{"formula": "ZnSeO3", "sg": "Pbca", "xc": "r2SCAN", "compliances at 0 K (S11) [1/TPa]": 14.3, "compliances at 0 K (S22) [1/TPa]": 10.4, "compliances at 0 K (S33) [1/TPa]": 23.3, "compliances at 0 K (S12) [1/TPa]": -6.59, "compliances at 0 K (S13) [1/TPa]": -1.18, "compliances at 0 K (S23) [1/TPa]": -4.89}
{"formula": "wurtz-kesterite SnZnLi2Se4", "case": "(010) face, terminated by LiZnSe2 over LiSnSe2", "xc": "r2SCAN", "tensile surface stress averaged over directions [N/m]": 0.2}
{"formula": "orthorhombic Zn2IrMgLa", "sg": "#44", "xc": "r2SCAN", "electrons per atom (filled shells, Zn 3d)": 10, "band centre from the Fermi level (filled shells, Zn 3d) [eV]": -7.45}
{"formula": "monoclinic Mn2YLaSi4", "sg": "#6", "xc": "r2SCAN", "log moment slope with log volume": 1.18, "hydrostatic bulk modulus [GPa]": 90.3}